Simulation summary

Task: estimate the PBEsol+DMFT result for TiGaSi [Cmcm, No. 63] ((001)-plane biaxial strain: +2.4%).
Answer: Sommerfeld coefficient γ 4.023 mJ/(mol K²)

Task: estimate the DFT-r2SCAN result for Cu2MnInS4 [I-42m].
Answer: vib. entropy (50 K) 31.2 J/(mol K), vib. entropy (100 K) 88.0 J/(mol K), vib. entropy (200 K) 184.8 J/(mol K), vib. entropy (298 K) 254.4 J/(mol K), vib. entropy (600 K) 387.2 J/(mol K) and vib. entropy (1000 K) 487.2 J/(mol K)

Q: What does DFT-r2SCAN give for spinel CuAl5S8?
A: The vib. entropy (50 K) is 14 J/(mol K), the vib. entropy (100 K) is 69 J/(mol K), the vib. entropy (200 K) is 202 J/(mol K), the vib. entropy (298 K) is 312 J/(mol K), the vib. entropy (600 K) is 538 J/(mol K) and the vib. entropy (1000 K) is 711 J/(mol K).

Task: estimate the DFT-PBEsol result for RuCo2Si3 [P4/mmm, No. 123].
Answer: wavenumber of the lowest-lying optical phonon at the Brillouin zone centre (negative if imaginary) 118.4 cm^-1, orientation-averaged linear thermal expansion coefficient αL(300 K) 12.19 ppm/K, linear thermal expansivity normal to the c-axis at room temperature 18.51 ppm/K, CTE ∥ c at room temperature -0.451 ppm/K, mean Gruneisen parameter ⟨γ⟩ (300 K) 2.724 and constant-pressure heat capacity at room temperature 139.38 J/(mol K)

Task: estimate the DFT-r2SCAN result for Sc3AlO [P63/mmc, No. 194].
Answer: E above hull 24 meV per atom, crystal binding energy relative to isolated atoms 5.24 eV/atom, DOS at the Fermi level 0.56 per eV per atom, γ_bare 6.65 mJ/(mol K²) and mass density 3.46 g/cm3

Q: What does DFT-r2SCAN give for AgAuS4 [P2/c, No. 13]?
A: The vib. entropy (50 K) is 31.8 J/(mol K), the vib. entropy (100 K) is 76.8 J/(mol K), the vib. entropy (200 K) is 148.8 J/(mol K), the vib. entropy (298 K) is 199.8 J/(mol K), the vib. entropy (600 K) is 298.8 J/(mol K) and the vib. entropy (1000 K) is 373.8 J/(mol K).

Task: estimate the DFT-r2SCAN result for YPd4In6 [I-42m, No. 121].
Answer: E above hull 53 meV per atom, crystal binding energy relative to isolated atoms 3.76 eV/atom, DOS at the Fermi level 0.33 per eV per atom, γ_bare 8.5 mJ/(mol K²) and mass density 8.32 g/cm3

Q: What does PBEsol+DMFT give for Mo2CrPdN [P4/mmm]?
A: The Sommerfeld coefficient γ is 16.550 mJ/(mol K²).